| formula | space group | system | method | remark | highest-frequency Γ mode without LO–TO splitting [cm⁻¹] |
|---|---|---|---|---|---|
| Sr4N2Se | No. 63 | - | PET-OMat-S (machine-learned potential) | without LO-TO splitting | 439 |
| Sn2Ge2SSe3 | No. 6 | +3% (001) biaxial strain | rVV10 | without LO-TO splitting | 239 |
| Li5PO5 | No. 12 | - | MACE-MPA-0 (machine-learned potential) | without LO-TO splitting | 719 |
| Pd5Al3 | Cmmm | - | r²SCAN | without LO-TO splitting | 359 |
| BaSF6 | No. 5 | - | r²SCAN | has imaginary modes; without LO-TO splitting | 756 |
| B4 magnesium selenide | - | +2% (0001) biaxial strain | r²SCAN | without LO-TO splitting | 283 |
| Heusler ScPt2In | - | - | r²SCAN | has imaginary modes; without LO-TO splitting | 219 |
| PbCd3S2Te2 | No. 156 | in the HgCd3S2Te2 lattice | r²SCAN | without LO-TO splitting | 278 |
| CsLaSTe | No. 160 | - | r²SCAN | without LO-TO splitting | 201 |
| FeAl2V3O12 | No. 12 | - | r2SCAN+U | without LO-TO splitting | 970 |
| Cd2Hg6S5Te3 | No. 156 | - | PET-MAD-S 1.6 (machine-learned potential) | without LO-TO splitting | 279 |
| Ba3LaRhO6 | No. 167 | - | r²SCAN | without LO-TO splitting | 519 |
| CuAlCl4 (cuprous aluminum tetrachloride) | No. 82 | - | PBEsol0 | without LO-TO splitting | 486 |
| HfGeO4 (hafnium germanate) | No. 119 | - | r²SCAN | without LO-TO splitting | 750 |
| Mn3Ag2 | No. 139 | - | HSE06 | without LO-TO splitting | 202 |
| C14H30Cl2N4O8 | No. 1 | pressurized to 3 GPa | rVV10 | without LO-TO splitting | 3382 |